When ZnMgO2 (space group P4/nmm, #129) is calculated with MACE-MPA-0 (machine-learned potential), the volume of the unit cell is 120.9 Å³ and the number of formula units Z is 2. We ran PBE on hexagonal BaVSe3 (space group P63/mmc, #194) and found that its conventional cell volume (Z = 2) is 254.7 Å³. When Y2Cr3O12 (space group C222, #21) is calculated with r2SCAN+U, the unit-cell volume is 563.0 Å³, the number of formula units Z is 2 and the volume per atom is 16.56 Å³. When Mg5STe4 (space group I-4m2, #119) is calculated with PBEsol, the unit cell volume is 616.6 Å³, the number of formula units Z is 2 and the volume per atom is 30.83 Å³.